Simulation summary

Task: estimate the r²SCAN with HSE06 band edges result for Cd on P's site in CdSiP2 (I-42d).
Answer: unpaired electron count at charge +2 1, unpaired electron count at charge +1 0.00, unpaired electron count at charge 0 1 and unpaired electron count at charge -1 0.00

Q: What does r²SCAN with HSE06 band edges give for O_i in Sr2GeO4 (Pna21) (remark: further charges may be stable)?
A: The unpaired electron count at charge +2 is 0.00, the unpaired electron count at charge +1 is 1, the unpaired electron count at charge 0 is 0.00 and the unpaired electron count at charge -2 is 0.00.

Task: estimate the r²SCAN with HSE06 band edges result for interstitial Al in CaAl4S7 (Pmn21) (remark: further charges may be stable).
Answer: unpaired electron count at charge +3 0.00, unpaired electron count at charge +2 1, unpaired electron count at charge +1 0.00 and unpaired electron count at charge -1 0.00

Q: What does r²SCAN with HSE06 band edges give for interstitial S in Mg2CdS3 (Fdd2)?
A: The unpaired electron count at charge +2 is 0.00, the unpaired electron count at charge +1 is 1, the unpaired electron count at charge 0 is 0.00 and the unpaired electron count at charge -2 is 0.00.

Task: estimate the r²SCAN with HSE06 band edges result for Va_Si in Ca2ZrTiSi2O10 (P-1) (remark: further charges may be stable).
Answer: unpaired electron count at charge +4 2, unpaired electron count at charge +3 1, unpaired electron count at charge +1 1, unpaired electron count at charge 0 2, unpaired electron count at charge -3 1 and unpaired electron count at charge -4 0.00

Q: What does r²SCAN with HSE06 band edges give for Te on As's site in Ti2Ir2BiAs (Pm) (site 1b at 0.62 0.5 0.39) (remark: further charges may be stable)?
A: The unpaired electron count at charge +1 is 0.00 and the unpaired electron count at charge 0 is 1.

Q: What does r²SCAN with HSE06 band edges give for Ga_Ti in TiO2-II?
A: The unpaired electron count at charge +1 is 0.00, the unpaired electron count at charge 0 is 1 and the unpaired electron count at charge -1 is 0.00.

Q: What does r²SCAN with HSE06 band edges give for Ga vacancy in Ga3Al2P3S3 (Pmm2) (site 1a at 0 0 0)?
A: The unpaired electron count at charge +1 is 0.00, the unpaired electron count at charge -1 is 0.00, the unpaired electron count at charge -2 is 1 and the unpaired electron count at charge -3 is 0.00.

Q: What does r²SCAN with HSE06 band edges give for Mg_La in Ba2LaBiO6 (C2/m)?
A: The unpaired electron count at charge +2 is 1, the unpaired electron count at charge +1 is 0.00 and the unpaired electron count at charge -1 is 0.00.

Q: What does r²SCAN with HSE06 band edges give for Va_Si in Cu2CdSiTe2S2 (Fmm2) (remark: further charges may be stable)?
A: The unpaired electron count at charge +2 is 0.00, the unpaired electron count at charge +1 is 1 and the unpaired electron count at charge -2 is 0.00.

Task: estimate the r²SCAN with HSE06 band edges result for Va_Si in Ca3Al2Si3O12 (Ia-3d) (remark: further charges may be stable).
Answer: unpaired electron count at charge -2 2, unpaired electron count at charge -3 1 and unpaired electron count at charge -4 0.00

Q: What does r²SCAN with HSE06 band edges give for H_i in CuAuGa2O4 (P-6m2)?
A: The unpaired electron count at charge +1 is 0.00 and the unpaired electron count at charge 0 is 1.

Q: What does r²SCAN with HSE06 band edges give for Mn on Sc's site in B-type Sc2O3 (C2/m) (site 4i at 0.47 0 0.18) (remark: further charges may be stable)?
A: The unpaired electron count at charge +1 is 3, the unpaired electron count at charge 0 is 4 and the unpaired electron count at charge -1 is 5.

Task: estimate the r²SCAN with HSE06 band edges result for Va_S in CuAlSeS (I212121).
Answer: unpaired electron count at charge +2 0.00, unpaired electron count at charge 0 0.00, unpaired electron count at charge -1 1 and unpaired electron count at charge -2 0.00

Q: What does r²SCAN with HSE06 band edges give for N_O in Ca5Ga6O14 (Cmc21) (site 8b at 0.13 0.12 0.38) (remark: further charges may be stable)?
A: The unpaired electron count at charge +2 is 1, the unpaired electron count at charge 0 is 1 and the unpaired electron count at charge -1 is 0.00.

Task: estimate the r²SCAN with HSE06 band edges result for Mo_Ga in GaN (remark: further charges may be stable).
Answer: unpaired electron count at charge +3 0.00, unpaired electron count at charge +2 1 and unpaired electron count at charge +1 2

Q: What does r²SCAN with HSE06 band edges give for N_O in Ca2(Se2O5)(SeO3) (P-1) (site 2i at 0.25 0.07 0.96)?
A: The unpaired electron count at charge +3 is 0.00, the unpaired electron count at charge +2 is 1, the unpaired electron count at charge +1 is 0.00, the unpaired electron count at charge 0 is 1 and the unpaired electron count at charge -1 is 0.00.

Task: estimate the r²SCAN+rVV10 with HSE06 band edges result for Va_As in Sr3Al2As4 (C2/c) (site 8f at 0.16 0.08 0.57) (remark: further charges may be stable).
Answer: unpaired electron count at charge +2 1, unpaired electron count at charge +1 0.00, unpaired electron count at charge 0 1 and unpaired electron count at charge -1 0.00

Task: estimate the r²SCAN+rVV10 with HSE06 band edges result for N_O in C16H16O5S (P-1) (site 2i at 0.38 0.75 0.55).
Answer: unpaired electron count at charge 0 1 and unpaired electron count at charge -1 0.00

Task: estimate the r²SCAN+rVV10 with HSE06 band edges result for S_In in SrIn2S4 (Fddd) (site 32h at 0.09 0 0.95).
Answer: unpaired electron count at charge +3 0.00, unpaired electron count at charge +2 1, unpaired electron count at charge +1 0.00, unpaired electron count at charge 0 1 and unpaired electron count at charge -1 0.00

Task: estimate the r²SCAN with HSE06 band edges result for Al_i in normal spinel MgAl2O4 (remark: further charges may be stable).
Answer: unpaired electron count at charge +3 0.00, unpaired electron count at charge +2 1 and unpaired electron count at charge +1 0.00

Q: What does r²SCAN with HSE06 band edges give for Va_O in Dy2OS2 (Pnma) (remark: further charges may be stable)?
A: The unpaired electron count at charge +2 is 0.00, the unpaired electron count at charge +1 is 1 and the unpaired electron count at charge 0 is 0.00.

Q: What does r²SCAN with HSE06 band edges give for Ge_i in chalcopyrite BeGeP2 (remark: further charges may be stable)?
A: The unpaired electron count at charge +3 is 1, the unpaired electron count at charge +2 is 0.00 and the unpaired electron count at charge 0 is 0.00.

Task: estimate the r²SCAN+rVV10 with HSE06 band edges result for N_Te in InTe (R3m) (site 3a at 0 0 0.28).
Answer: unpaired electron count at charge 0 1 and unpaired electron count at charge -1 0.00

Task: estimate the r²SCAN+rVV10 with HSE06 band edges result for Va_Te in SrCa2Te3 (Immm) (site 4j at 0.5 0 0.17) (remark: further charges may be stable).
Answer: unpaired electron count at charge +2 0.00, unpaired electron count at charge +1 1 and unpaired electron count at charge 0 0.00

Task: estimate the r²SCAN with HSE06 band edges result for Va_O in Y2Hf2O5Se2 (I4/mmm) (site 8g at 0 0.5 0.1) (remark: further charges may be stable).
Answer: unpaired electron count at charge +2 0.00, unpaired electron count at charge +1 1 and unpaired electron count at charge 0 0.00

Task: estimate the r²SCAN+rVV10 with HSE06 band edges result for Sr_K in K2TeI6 (P21/c) (remark: further charges may be stable).
Answer: unpaired electron count at charge +1 0.00 and unpaired electron count at charge 0 1

Task: estimate the r²SCAN with HSE06 band edges result for S_O in Ag2W2O7 (P-1) (site 2i at 0.17 0.51 0.7).
Answer: unpaired electron count at charge +2 0.00, unpaired electron count at charge +1 1 and unpaired electron count at charge 0 0.00

Q: What does r²SCAN with HSE06 band edges give for F_O in Al2GeO4F2 (Pnma) (site 4c at 0.03 0.25 0.28)?
A: The unpaired electron count at charge +1 is 0.00, the unpaired electron count at charge 0 is 1 and the unpaired electron count at charge -1 is 0.00.

Task: estimate the r²SCAN with HSE06 band edges result for O_S in Tb2Ti2O5S2 (I4/mmm).
Answer: unpaired electron count at charge +1 1 and unpaired electron count at charge 0 0.00

Task: estimate the r²SCAN with HSE06 band edges result for Li on Ge's site in Li2CaGeO4 (I-42m).
Answer: unpaired electron count at charge +3 0.00, unpaired electron count at charge +2 1, unpaired electron count at charge 0 1, unpaired electron count at charge -1 0.00, unpaired electron count at charge -2 1 and unpaired electron count at charge -3 0.00

Task: estimate the r²SCAN with HSE06 band edges result for Y on Ba's site in Ba3Te2O9 (P63/mmc) (site 4f at 1/3 2/3 0.56).
Answer: unpaired electron count at charge +1 0.00, unpaired electron count at charge 0 1 and unpaired electron count at charge -1 0.00